First-principles data

[r2SCAN] YSc4Rh2 [P21/m]: net magnetization = 0.07 μB per atom
[r2SCAN] Fr5CuO2Te [P4/mmm]: formation energy = -1.12 eV per atom